crystal, space group, functional, cell volume V [Å³], number of formula units Z
hexagonal AgBaSi, P63/mmc, PET-OMAD-S (machine-learned potential), 161.7, 2